Simulation summary

Zr3TiC2Sb2 (space group P3m1) by r2SCAN => N(EF) with SOC 0.54 per eV per atom
ScMoAl₂ (space group #71) by r2SCAN => optical dielectric constant (real part, 633 nm) 8.6, ε″(633 nm) 26
fluorite calcium fluoride (110)/orthorhombic calcium orthostannate (101) interface, lattice match 2 by r2SCAN+rVV10 => work of interfacial separation 1.18 J/m2, minimum distance across the interface d_min 2.18 Å, dipole-induced potential shift at the interface -0.0559 eV
zinc blende gallium phosphide by AFQMC => E_coh 3.761 eV/atom; vs experiment: cohesive energy 174 kcal/mol (zincblende)
Tl₂CuSbS₄ (space group #82) by r2SCAN+rVV10 => mh* (ab plane) 0.64 m₀, mh* (∥ c) 4.6 m₀
Ca₃Ti₂O₇ (space group #44) by r2SCAN => energy above the ground-state hull 45 meV per atom, E_coh 6.32 eV/atom, density 3.76 g/cm³; vs experiment: Ca3Ti2O7 (Cmc21): density 3.75 g/cm³ (annealed at 1200 C)
Hf₃NbRe₃Os (space group #99) by r2SCAN+rVV10 => heat of formation -0.47 eV/atom
Y₃CoB₇ (space group #63) by r2SCAN => plasma energy ħω_p 1.79 eV, √⟨v_F²⟩ 2.56 ×10⁵ m/s, figure of merit ρ0λ 41.6 ×10⁻¹⁶ Ω m², minimum unscreened plasma frequency 1.23 eV, max. plasma freq. 2.48 eV, electrical resistivity times electron mean free path (ρ·λ) for transport along the best axis 23.4 ×10⁻¹⁶ Ω m²
La₂H₅ (space group #141) by r2SCAN (remark: metallic, and in good metals electrons carry most of the heat) => K/G 1.73, longitudinal wave speed cL 4.93 km s⁻¹, transverse sound velocity 2.82 km s⁻¹, average sound velocity 3.13 km s⁻¹, ΘD 400 K, lower limit of lattice thermal conductivity 1.1 W/(m K)
CuV2(PO4)3 (space group C2) by r2SCAN+U => copper 3d occupation number per atom 9.5, EF-referenced center of mass of the occupied Cu 3d partial DOS -1.68 eV, vanadium 3d occupation number per atom 2.9, EF-referenced center of mass of the occupied V 3d partial DOS -4.03 eV, phosphorus 3p occupation number per atom 1.0, EF-referenced center of mass of the occupied P 3p partial DOS -7.09 eV
TaCoAs (space group #62) by r2SCAN => highest magnetic moment on any atom 0.80 μ_B, spontaneous magnetization 0.22 T, magnitude of the spin polarisation P at the Fermi energy 7 %, energy gain of the FM state over the most stable alternative spin configuration 15 meV per magnetic atom
Sr₂CoUO₆ (space group #14) by r2SCAN+U => dNN(U–O) 2.08 Å, dNN(Co–O) 2.11 Å, dNN(Sr–O) 2.52 Å
Ac₂NiCoO₆ (space group #148) by r2SCAN+U => volume per atom 12.0 A^3/atom
U₂VS₆ (space group #14) by r2SCAN => average Bader volume per U atom 18.3 Å3, average Bader volume per V atom 9.0 Å3, average Bader volume per S atom 23.1 Å3
Ca₅Bi₃F (space group #140) by r2SCAN+rVV10 => Ca RMS displacement per axis at 0 K 0.057 Å, Bi RMS displacement per axis at 0 K 0.036 Å, F RMS displacement per axis at 0 K 0.064 Å
zirconium disilicide (ZrSi₂) (space group #63), (010)-oriented surface by r2SCAN => surface formation energy 1.84 J/m2
In2Al5As6Sb (space group R3m) by PET-OMAD-S (machine-learned potential) => volume per atom 25.1 A^3/atom
SrLaMnTiO₆ (space group #1) by HSE06 => calculated minimum vertical gap between the valence and conduction bands 2.78 eV
C₁₀H₈N₄O₆V (space group #4) by r2SCAN+rVV10 => heat of formation -0.53 eV/atom
Zr₃AuO (space group #63) by r2SCAN => dNN(Zr–O) 2.28 Å, dNN(Zr–Au) 2.85 Å
BiInS₃ (space group #62), Biᵢ, in the growth that favours it most by r2SCAN+rVV10 with HSE06 band edges (remark: further charges may be stable; From another starting structure this defect rearranged the whole cell, so a lower form exists, its energies are upper limits, and its levels may be wrong) => defect formation energy ΔHD,q (q = +3, EF = EV) -2.61 eV, defect formation energy ΔHD,q (q = +1, EF = EV) 0.48 eV
LiNbO3-type ZnSnO3 (space group R3c) by LDA => heat of formation -1.93 eV/atom
AcAmZr₂O₇ (space group #74) by r2SCAN => electron mass parallel to the b-axis 12 m₀, electron effective mass me* along the a direction 17 m₀
Fm-3m Ni(111) on R-3m RbNdS2(0001) by r2SCAN+rVV10 => minimum distance across the interface d_min 3.31 Å, dipole-induced potential shift at the interface 2.86 eV
Sr2RhAg3Sn4 (space group P-4m2) by r2SCAN => L* (CIELAB colour) 78, colour parameter a* 7, yellowness (b*) 13, CIELAB chroma C* 15
bridgmanite (MgSiO3) (space group Pnma), Si on Mg's site by r2SCAN with HSE06 band edges (remark: further charges may be stable) => number of unpaired electrons (q = +2) 0.00, number of unpaired electrons (q = +1) 1, number of unpaired electrons (q = 0) 0.00, number of unpaired electrons (q = -2) 0.00
YAgGa₃ (space group #107) by r2SCAN => heat of formation -0.44 eV/atom
Cs₂NaAs₇ (space group #14) by r2SCAN+rVV10 => average partial charge on cesium by Bader partitioning 0.77 e, average partial charge on sodium by Bader partitioning 0.83 e, average partial charge on arsenic by Bader partitioning -0.34 e
Dy₂PdGe (space group #11), (012)-oriented surface by r2SCAN => workfunction 3.63 eV
Sr6HoSc(BO3)6 (space group R-3) by r2SCAN => mean force-constant self-term for Sr 113 N/m, mean force-constant self-term for Ho 238 N/m, mean force-constant self-term for Sc 295 N/m, mean force-constant self-term for B 621 N/m, mean force-constant self-term for O 300 N/m
quartz-type germanium dioxide, electron self-trapping by r2SCAN (remark: no self-trapped carrier was found) => trapping energy 0.00 eV
LiV5Cl12 (space group C2/m) by r2SCAN+U+rVV10 => spontaneous magnetization 0.24 T, spin polarisation P(EF) 100 %